DFT results

Ba2Ni2Br (space group P-6m2) / r2SCAN / elongation ratio of the Wulff shape 1 / flatness of the Wulff construction 1.3 / Wulff-shape surface energy Σγ_hkl A_hkl/ΣA_hkl 0.51 J/m2 / E_f of a 5 nm nanoparticle -0.657 eV/atom / Wadell sphericity of the Wulff polyhedron 0.96 / area fraction of {0001} facets in the Wulff shape 20 %
Hf1 N2 S2 Tb2 (space group No. 14) / r2SCAN / elongation ratio of the Wulff shape 1.03 / flatness of the Wulff construction 1.09 / Wulff area fraction of the main facet family 48 % / Wulff-shape surface energy Σγ_hkl A_hkl/ΣA_hkl 0.93 J/m2 / E_f of a 5 nm nanoparticle -1.985 eV/atom / Wadell sphericity of the Wulff polyhedron 0.87
Cd5 N3 Ti4 (space group No. 194) / r2SCAN / elongation ratio of the Wulff shape 1 / flatness of the Wulff construction 3.38 / Wulff area fraction of the main facet family 65 % / Wulff-shape surface energy Σγ_hkl A_hkl/ΣA_hkl 0.77 J/m2 / E_f of a 5 nm nanoparticle -0.900 eV/atom